First-principles data

| formula | space group | functional | result |
|---|---|---|---|
| La2Ag3AuAl4 | P-4m2 | r2SCAN | DOS at the Fermi level (SOC included) 0.59 per eV per atom |
| MgRu4Sn3 | I4/mmm | r2SCAN | DOS at the Fermi level (SOC included) 0.30 per eV per atom |
| WCo2Rh | Ama2 | r2SCAN | DOS at the Fermi level (SOC included) 0.59 per eV per atom; cohesive energy per atom with spin-orbit coupling (SOC) 5.53 eV atom⁻¹ |
| Sc3PtIn3Sn2 | P-62m | r2SCAN | DOS at the Fermi level (SOC included) 0.69 per eV per atom |
| InSnF6 | Fm-3m | r2SCAN | DOS at the Fermi level (SOC included) 0.17 per eV per atom |
| TaVSi2As2 | P4mm | r2SCAN | DOS at the Fermi level (SOC included) 0.22 per eV per atom |
| TiTaRhPt | I-4m2 | r2SCAN | DOS at the Fermi level (SOC included) 0.61 per eV per atom; cohesive energy per atom with spin-orbit coupling (SOC) 6.31 eV atom⁻¹ |
| Ca13Ir2 | P-1 | r2SCAN | DOS at the Fermi level (SOC included) 0.77 per eV per atom; cohesive energy per atom with spin-orbit coupling (SOC) 2.81 eV atom⁻¹ |
| SrLaPt2Zn2 | P-3m1 | r2SCAN | DOS at the Fermi level (SOC included) 0.67 per eV per atom |
| PtSbSe | P3m1 | r2SCAN | DOS at the Fermi level (SOC included) 0.40 per eV per atom |
| Co2PdTe4 | Fd-3m | r2SCAN | DOS at the Fermi level (SOC included) 0.33 per eV per atom |
| Li4Au2ZnSn | P-4m2 | r2SCAN | DOS at the Fermi level (SOC included) 0.29 per eV per atom |
| RbAgI3 | Cmc21 | r2SCAN+rVV10 | DOS at the Fermi level (SOC included) 0.11 per eV per atom |
| K4Pa3ZrTe8 | R-3m | r2SCAN+rVV10 | DOS at the Fermi level (SOC included) 0.57 per eV per atom |
| Pt3Au | R-3m | r2SCAN | DOS at the Fermi level (SOC included) 1.11 per eV per atom |
| Mg5Ga2Bi | I4/mcm | r2SCAN | DOS at the Fermi level (SOC included) 0.41 per eV per atom |
| La5Ir2Ge | I4/mcm | r2SCAN | DOS at the Fermi level (SOC included) 0.85 per eV per atom |
| Ba5SrAu5 | C2/m | r2SCAN | DOS at the Fermi level (SOC included) 0.60 per eV per atom |
| LaYBi | I4/mmm | r2SCAN+rVV10 | DOS at the Fermi level (SOC included) 0.78 per eV per atom |
| Mg8Sn | I4/mmm | r2SCAN | DOS at the Fermi level (SOC included) 0.38 per eV per atom |
| Pt14CuGa | Amm2 | r2SCAN | DOS at the Fermi level (SOC included) 1.21 per eV per atom |
| BaZn4Sn12 | Im-3 | r2SCAN | DOS at the Fermi level (SOC included) 0.40 per eV per atom |
| MgHfNiRh | F-43m | r2SCAN | DOS at the Fermi level (SOC included) 0.62 per eV per atom; cohesive energy per atom with spin-orbit coupling (SOC) 4.97 eV atom⁻¹ |
| CaZrBi2 | R-3m | r2SCAN+rVV10 | DOS at the Fermi level (SOC included) 0.26 per eV per atom |